DFT results

* RbCaBr3 (space group Pm-3m): r2SCAN+rVV10 formation energy from the elements -2.18 eV per atom
* ruthenium monosilicide (space group P6_3/mmc): DFT (PBEsol) formation energy from the elements -0.43 eV per atom [expt.: RuSi (phase not stated): formation enthalpy -67 kJ/mol, or -0.347 eV/atom (298 K)]
* Cu2ZrGeS4 (space group Cm): r2SCAN meta-GGA formation energy from the elements -0.84 eV per atom
* ZrTiB4 (space group Immm): r2SCAN meta-GGA formation energy from the elements -1.04 eV per atom
* Ra5Ni5F29 (space group P1): r2SCAN+U formation energy from the elements -2.69 eV per atom
* K3B6O10Br (space group R3m): r2SCAN meta-GGA formation energy from the elements -2.54 eV per atom
* ScNb7O12 (space group R3): r2SCAN meta-GGA formation energy from the elements -2.77 eV per atom
* B3 beryllium sulfide: HSE06 hybrid DFT formation energy from the elements -1.20 eV per atom [expt.: formation enthalpy -56.1 kcal/mol (sphalerite, powder)]